DFT results

1. La2ZnGa2 (#12): r2SCAN density of electronic states at εF 0.55 per eV per atom
2. SrLaCu2Sb2 (#164): r2SCAN+rVV10 density of electronic states at εF 0.37 per eV per atom